Within DFT (r2SCAN), aluminum/CdZnTe2(110) is found to have an interface energy of 0.81 J/m^2.
Within DFT (r2SCAN), palladium monosilicide/cadmium telluride (001) is found to have an interface energy of 0.69 J/m^2.
TiB on InGaP2(110) was studied in DFT (r2SCAN), where its interface energy equals 1.18 J/m^2.
lanthanum dihydride/6H-SiC(0001) was studied in DFT (r2SCAN), where its interface energy equals 1.39 J/m^2.
TiH2 on Si(001) was studied in DFT (r2SCAN), where its interface energy equals 1.23 J/m^2.
Within DFT (r2SCAN), platinum silicide/silicon(111) is found to have an interface energy of 0.82 J/m^2.
tungsten disilicide/AlGaAs2(110) was studied in DFT (r2SCAN), where its interface energy equals 1.96 J/m^2.
Zn on Si(001) was studied in DFT (r2SCAN), where its interface energy equals 0.855 J/m^2.
ScGa on BP(001) was studied in DFT (r2SCAN), where its interface energy equals 0.43 J/m^2.
Within DFT (r2SCAN), lutetium monosilicide/silicon(111), with interfacial Er is found to have an interface energy of 0.34 J/m^2.
Within DFT (r2SCAN), Y3Si5 on AlAs(110) is found to have an interface energy of 0.22 J/m^2.
Pt3Ga/aluminum nitride (0001) was studied in DFT (r2SCAN), where its interface energy equals 1.57 J/m^2.
Within DFT (r2SCAN), NbSn2/6H-SiC(000-1) is found to have an interface energy of 1.55 J/m^2.
lithium/germanium(100) was studied in DFT (r2SCAN), where its interface energy equals -1.17 J/m^2.
Within DFT (r2SCAN), Ni2Ga3 on InAlP2(001) is found to have an interface energy of 0.93 J/m^2.
YNi5/gallium nitride (000-1) was studied in DFT (r2SCAN), where its interface energy equals 1.23 J/m^2.
Within DFT (r2SCAN), copper/AlGaN2(0001) is found to have an interface energy of 1.70 J/m^2.
Zr3Cu4Si2/AlGaN2(000-1) was studied in DFT (r2SCAN), where its interface energy equals 0.08 J/m^2.
Within DFT (r2SCAN), trinickel boride/silicon(111) is found to have an interface energy of -0.09 J/m^2.
strontium/6H-SiC(0001) was studied in DFT (r2SCAN), where its interface energy equals 1.34 J/m^2.
palladium silicide/InGaAs2(001) was studied in DFT (r2SCAN), where its interface energy equals 0.97 J/m^2.
TiRe/AlGaN2(0001) was studied in DFT (r2SCAN), where its interface energy equals 1.01 J/m^2.
Within DFT (r2SCAN), zirconium digermanide/InGaP2(001) is found to have an interface energy of -0.0105 J/m^2.
Within DFT (r2SCAN), tungsten mononitride/silicon(111) is found to have an interface energy of -1.60 J/m^2.